alpha-vanadium pentoxide [Pmmn]
functional: DFT (r2SCAN)
remark: doubtful: it includes the strain energy of another functional's geometry
ΔE<sub>f</sub>: -2.4 eV/atom
observed: formation enthalpy -370.6 kcal/mol (298.15 K)

Pb<sub>2</sub>GeSiTe<sub>8</sub> [C2/m]
functional: DFT (PBEsol)
mean density of states in a window of roughly ±0.4 eV centred on E<sub>F</sub>: 0.379 states/eV per atom

AgMg<sub>2</sub>GaS<sub>4</sub> [I-42m], temperature: 300
functional: Boltzmann equation in the hybrid HSE06
direction-averaged lattice thermal conductivity κ<sub>lat</sub> at 300 K from the HSE06 phonon BTE: 3.66 W/(m·K)
LTC in the most thermally resistive direction at 300 K from the phonon Boltzmann equation at the HSE06 level: 3.39 W/(m·K)
ratio of κ<sub>L</sub> along the most conductive direction to that along the least conductive at 300 K (Boltzmann transport, HSE06): 1.12
average phonon linewidth as a percentage of frequency at 300 K from a BTE calculation at the HSE06 level: 2.00 %

chromium aluminum carbide [R-3m]
functional: DFT (r2SCAN)
electric field gradient V<sub>zz</sub> at Cr: 1.32 ×10²¹ V/m²
EFG asymmetry parameter η at the Cr site: 0.00
Cr quadrupolar coupling magnitude: 4.80 MHz
max. NQR freq. (Cr): 2.40 MHz
electric field gradient V<sub>zz</sub> at Al: -4.10 ×10²¹ V/m²
EFG asymmetry parameter η at the Al site: 0.00